According to r²SCAN+D3, chalcopyrite silver aluminium diselenide (space group I-42d) has a unit cell volume (Z = 4) of 387.2 Å³.